Computed values

r2SCAN+rVV10 run on α-titanium finished: unit cell volume = 34.34 Å³, number of atoms in the cell = 2
GGA-PBEsol run on Fe3Co2Ni (P-3m1) finished: unit cell volume (Z = 1) = 66.54 Å³
r²SCAN run on Ge1 Ir1 Nb1 (Pnma) finished: unit cell volume (12 atoms) = 187.0 Å³
r²SCAN run on C1 Ge2 V2 (P63/mmc) finished: unit cell volume = 131.1 Å³, number of atoms in the cell = 10
r²SCAN run on Ag1 Pd4 Sn1 (R3) finished: unit cell volume (hexagonal axes) = 288.9 Å³, number of atoms in the cell = 18
GGA-PBE run on Nb1 O6 Pb2 Ti1 (P4mm) finished: unit cell volume = 131.0 Å³, number of formula units Z = 1
optB88-vdW run on B2 MgAg (Pm-3m) finished: unit cell volume = 36.48 Å³, number of formula units Z = 1, volume per atom = 18.24 Å³
HSE run on fergusonite YNbO4 (C2/c) finished: unit cell volume = 292.8 Å³, number of atoms in the cell = 24
GGA-PBEsol run on zinc blende ZnSe finished: unit cell volume (8 atoms) = 178.4 Å³, volume per atom = 22.29 Å³
r2SCAN+rVV10 run on Ra3 S3 Se1 Sn1 (R3m) finished: unit cell volume (hexagonal axes, Z = 3) = 844.8 Å³
HSE run on Au1 F6 V1 (R-3) finished: unit cell volume (hexagonal axes, Z = 3) = 387.7 Å³
DFT-LDA run on CuPt-ordered InGaAs2 (R3m) finished: unit cell volume (hexagonal axes) = 299.0 Å³, number of atoms in the cell = 12
r2SCAN+rVV10 run on Ag1 Ba1 Cd1 Cl6 (C2) finished: unit cell volume = 515.5 Å³, number of atoms in the cell = 18, volume per atom = 28.64 Å³
HSE run on Be4 Cs1 P3 (P4/mmm) finished: unit cell volume (Z = 1) = 135.7 Å³
r2SCAN+SOC run on Cl4 Hg1 Pb1 Tl2 (C2/m) finished: unit cell volume = 492.1 Å³, number of atoms in the cell = 16
SCAN run on silicon ditelluride (SiTe2) (Fd-3m) finished: unit cell volume (48 atoms) = 1300 Å³
GGA-PBEsol run on Cu2 Sn3 (P63/mmc) finished: unit cell volume (Z = 2) = 203.2 Å³
r²SCAN run on AgNiAuO4 (P2/m) finished: unit cell volume = 101.9 Å³, number of formula units Z = 1
r²SCAN run on C2 N3 Ti2 W3 (P-6m2) finished: unit cell volume (10 atoms) = 102.0 Å³
r²SCAN run on Cu1 N8 S5 Zr8 (P2/m) finished: unit cell volume (Z = 2) = 654.3 Å³
PET-OMat-S (machine-learned potential) run on Al3 Ga4 In3 P4 Sb6 (Cm) finished: unit cell volume = 1113 Å³, number of formula units Z = 2
r²SCAN run on C8 Hf4 Mg1 Nb6 Pb4 (P2/m) finished: unit cell volume = 363.6 Å³, number of atoms in the cell = 23, volume per atom = 15.81 Å³
AM05 run on iron dichloride (FeCl2) (P42/mnm) (remark: not the ground state) finished: unit cell volume (6 atoms) = 119.7 Å³, volume per atom = 19.95 Å³
r²SCAN run on Ge1 O7 Si1 Y2 (Cm) finished: unit cell volume = 298.3 Å³, number of atoms in the cell = 22